Computed values

- cubic BaTiO3 (Pm-3m, No. 221): PBE unit-cell volume (Z = 1) 65.04 Å³
- tetragonal Ag2CuTaTe4 (P-42m, No. 111): r2SCAN+rVV10 unit-cell volume 237.7 Å³, number of atoms in the cell 8
- tetragonal La3AgN3 (P4/mmm, No. 123): r2SCAN+SOC unit-cell volume 130.2 Å³, number of formula units Z 1
- NbTaC (P21/m): HSE06 unit-cell volume (Z = 2) 82.91 Å³
- V6SiB (Pmc21): r²SCAN unit-cell volume (16 atoms) 197.0 Å³, volume per atom 12.31 Å³
- triclinic SrMn4O5 (P-1, No. 2): r2SCAN+U unit-cell volume 242.6 Å³, number of atoms in the cell 20
- HgMgZn2S2Se2 (Ima2): MACE-MPA-0 (machine-learned potential) unit-cell volume (32 atoms) 781.5 Å³
- RhNiAl2 (P4/mmm): PBE unit-cell volume (4 atoms) 51.50 Å³
- orthorhombic Fe2Co2Ni3Pt (Fmmm, No. 69): EAM (force field) unit-cell volume 363.3 Å³, number of formula units Z 4
- trigonal BaCuIO6 (P312, No. 149): r²SCAN unit-cell volume 133.6 Å³, number of formula units Z 1
- cubic Y6Ga2N (Fm-3m, No. 225): r²SCAN unit-cell volume 862.7 Å³, number of atoms in the cell 36
- cubic Fe2VGa (Fm-3m, No. 225): r²SCAN unit-cell volume 194.6 Å³, number of atoms in the cell 16, volume per atom 12.16 Å³
- tetragonal TlCuSe (P4/nmm, No. 129): HSE06 unit-cell volume 145.5 Å³, number of formula units Z 2
- tetragonal CuO (P42/mmc, No. 131): LDA unit-cell volume 41.06 Å³, number of formula units Z 2, volume per atom 10.27 Å³
- ideal beta-cristobalite GeO2: PET-OMat-S (machine-learned potential) unit-cell volume (24 atoms) 509.4 Å³
- MgInCl3 (P63/mmc): HSEsol unit-cell volume 248.2 Å³, number of formula units Z 2
- orthorhombic TaO2F (Imma, No. 74): GAM unit-cell volume (16 atoms) 246.3 Å³, volume per atom 15.39 Å³
- tetragonal Sn5C4Ge (I-4, No. 82): PBEsol unit-cell volume 358.9 Å³, number of formula units Z 2
- tetragonal SrCo2Ge2 (I4/mmm, No. 139): r²SCAN unit-cell volume 174.6 Å³, number of formula units Z 2
- monoclinic In3Ga3Sb2As4 (Cm, No. 8): HSE06 unit-cell volume 661.0 Å³, number of atoms in the cell 24, volume per atom 27.54 Å³
- trigonal TiSnPtSe6 (P312, No. 149): rVV10 (remark: doubtful: it relaxed to a cell whose proportions differ from the given one's by over 8%) unit-cell volume 220.7 Å³, number of atoms in the cell 9, volume per atom 24.52 Å³
- orthorhombic Ag2RhSiSe5 (Pnma, No. 62): r2SCAN+rVV10 unit-cell volume 1644 Å³, number of formula units Z 8
- Ba6Ag16N (Im-3m): r²SCAN unit-cell volume 1098 Å³, number of atoms in the cell 46
- monoclinic In2GaAl2As5 (C2, No. 5): SevenNet-0 (machine-learned potential) unit-cell volume 517.2 Å³, number of formula units Z 2, volume per atom 25.86 Å³
- monoclinic GeSiO4 (P21, No. 4): PBEsol unit-cell volume 177.1 Å³, number of formula units Z 2
- tetragonal Ag2PdF4 (I4/mmm, No. 139): r²SCAN unit-cell volume 209.9 Å³, number of atoms in the cell 14, volume per atom 14.99 Å³
- jeppeite (K2Ti6O13) (C2/m, No. 12): HSE06 unit-cell volume (Z = 2) 529.6 Å³
- CdCl6 (P-1): r2SCAN+rVV10 unit-cell volume (Z = 1) 181.0 Å³, volume per atom 25.85 Å³
- B2 CoSi: LDA unit-cell volume 20.37 Å³, number of formula units Z 1
- rhombohedral Ti2CO (R3m, No. 160): MACE-MPA-0 (machine-learned potential) unit-cell volume (hexagonal axes, Z = 3) 123.1 Å³
- RbBiO2 (C2/c): r²SCAN unit-cell volume (16 atoms) 341.9 Å³, volume per atom 21.37 Å³
- monoclinic Ba2Bi2O2Te3 (C2/m, No. 12): SevenNet-0 (machine-learned potential) unit-cell volume (18 atoms) 565.5 Å³